Simulation summary

Calculations on tetragonal CsLiZnSe₂ (I-4m2) with r²SCAN+rVV10 yield a ρ_calc of 4.77 g/cc, an energy above the lowest-energy combination of other phases of -45 meV per atom and an E_coh of 3.18 eV atom⁻¹.

Calculations on CuGa2Se3Br (Cm) with r²SCAN+rVV10 yield a ρ_calc of 5.12 g/cc, an energy above the lowest-energy combination of other phases of 25 meV per atom and an E_coh of 3.48 eV atom⁻¹.